Within r2SCAN+rVV10, orthorhombic Ba2OBr2 [Ibam] (300 K) is found to have a median speed (heat carriers along the worst direction) of 1.2 km/s and a median lifetime (heat carriers along the worst direction) of 7.6 ps.
tetragonal copper tungsten sulfide [P-42m] (600 K) was studied in r2SCAN+rVV10, where its median speed (heat carriers along the best direction) equals 2.1 km/s and its median lifetime (heat carriers along the best direction) equals 9.4 ps.
Within r2SCAN+rVV10, trigonal PtSeS [P3m1] (600 K) is found to have a median speed (heat carriers along the worst direction) of 0.85 km/s and a median lifetime (heat carriers along the worst direction) of 27 ps.
La2O2(CO3) [C2/c] (at 300 K) was studied in r2SCAN, where its median speed (heat carriers) equals 2.9 km/s.